DFT results

Compound & Space group & System & Functional & Remark & Result \\
\hline
hexagonal Hf2 Mo3 Si1 & P63/mmc & neutral Mo vacancy (V(Mo)), 36-atom supercell, elemental reference states & OFR2 & doubtful: it includes the strain energy of another functional's geometry & energy of formation 2.85 eV \\
monoclinic B2 S6 Sr3 & C2/c & F-for-S substitution (F(S)), Wyckoff position 8f (0.22, 0.31, 0.78), at the chemical potential limit most favorable to the defect & r2SCAN with HSE06 band edges & - & formation energy E_f of the defect with charge +1 for a Fermi level at the top of the valence band -0.43 eV; formation energy E_f of the defect with charge 0 for a Fermi level at the top of the valence band 1.97 eV; formation energy E_f of the defect with charge -1 for a Fermi level at the top of the valence band 5.22 eV \\
Ca2NiAs2 & C2/m & - & DFT (r2SCAN) & - & average interband ε₂ between 800 and 2500 nm 8.9 \\
tetragonal Fe4 Si3 Ti1 & P4/mmm & - & r2SCAN+SOC & The undoped crystal's own electrons and holes change the coefficient by 10 μV/K or more up to 10¹⁹ per cm³ at 300 K, up to 10²⁰ at 600 K and up to 10²⁰ at 900 K, and the second set's often at heavier doping and lower temperature too. Those values hang on the gap, and on giving electrons and holes the same relaxation time. HSE06 gives these bands a gap of 1.10 eV & σaa/τ at zero doping and T = 300 K 0.46 ×10¹⁸ per Ω m s; σaa/τ at zero doping and T = 600 K 5.8 ×10¹⁸ per Ω m s; σaa/τ at zero doping and T = 900 K 17 ×10¹⁸ per Ω m s; c-axis electrical conductivity per relaxation time σ/τ of the undoped material at 300 K 0.15 ×10¹⁸ per Ω m s; c-axis electrical conductivity per relaxation time σ/τ of the undoped material at 600 K 1.5 ×10¹⁸ per Ω m s; c-axis electrical conductivity per relaxation time σ/τ of the undoped material at 900 K 3.8 ×10¹⁸ per Ω m s \\
trigonal H2 O6 P2 Zr1 & P-3m1 & - & HSE06+BSE & - & binding energy of the first direct exciton 1.161 eV; lowest optically allowed excitonic transition energy 5.509 eV; refractive index at λ = 589 nm from the Bethe–Salpeter equation 1.806 \\
orthorhombic LuAlO3 (LuAP) & Pnma & - & r2SCAN, at 300 K with vibrations & - & V(300 K) from r2SCAN with phonon contributions 10.03 Å³/atom \\
monoclinic Ba1 In1 O5 Ta1 & C2/c & - & DFT (r2SCAN) & - & density of states effective mass for electrons 0.49 m_e; conduction-band effective DOS at 300 K 8.5e+18 cm⁻³; energy distance from the lowest conduction band to the next 0.99 eV; hole mass 3.7 m_e; density-of-states mass md* for holes 6.0 m_e; valence band effective density of states Nv at 300 K 3.6e+20 cm⁻³ \\
orthorhombic Cu1 In1 Se3 Zr1 & Cmcm & small electron polaron & DFT (r2SCAN) & no self-trapped carrier was found & polaron binding energy 0.00 eV \\
monoclinic Ba1 Cr1 O6 U1 & C2 & - & r2SCAN+U & - & formation energy -2.88 eV/atom \\
tetragonal Ba4 C2 Cu1 Na1 O10 & I-42m & - & DFT (r2SCAN) & - & cv at 298 K 0.406 J/g·K \\
monoclinic Na1 S4 Sr1 Ta1 & P21/m & - & r2SCAN+rVV10 & - & formation energy -1.58 eV/atom \\
monoclinic Bi1 K1 O2 & C2/c & - & DFT (r2SCAN) & - & r2SCAN-BTE κl ∥ a at 300 K 2.22 W/mK; lattice thermal conductivity along the b axis at 300 K (BTE, r2SCAN) 1.24 W/mK; r2SCAN BTE lattice thermal conductivity along c at 300 K 2.32 W/mK; phonon mean free path at 50% cumulative lattice thermal conductivity at 300 K (BTE, r2SCAN) 28.4 nm; isotopically pure average lattice thermal conductivity at 300 K (r2SCAN, BTE) 2.36 W/mK; four-phonon scattering fraction for heat-carrying modes at 300 K from the Boltzmann transport equation with r2SCAN 10.3 % \\